r²SCAN+rVV10 predicts that Br3Hg2Te (P21/c, monoclinic) has an E_exf (unrelaxed layer) of 27.4 meV/Å², an interlayer d-spacing of the bulk of 5.57 Å and a minimum interatomic separation between neighbouring layers of 3.07 Å.